DFT results

Compound & Symmetry & Case & Method & Result \\
\hline
AgCu5 & P-62m & - & EAM (force field) & lowest optical phonon at the zone centre (negative if imaginary) 67.90 cm⁻¹ \\
VNbMoP$_3$ & R3 & +1.6% biaxial strain in the (0001) plane & r2SCAN & lowest optical phonon at the zone centre (negative if imaginary) 195.7 cm⁻¹ \\
Na$_2$LiIrBr$_6$ & P$\bar{3}$m1 & - & r2SCAN & lowest optical phonon at the zone centre (negative if imaginary) -52.28 cm⁻¹; mean electronic relative permittivity 3.118; long-wavelength refractive index (mean over directions) 1.766; birefringence (extraordinary less ordinary index) -0.047 \\
Fe$_2$CuAl$_3$ & P4/mmm & +1.5% uniaxial strain along [110] & PET-OMat-S (machine-learned potential) & lowest optical phonon at the zone centre (negative if imaginary) 136.1 cm⁻¹ \\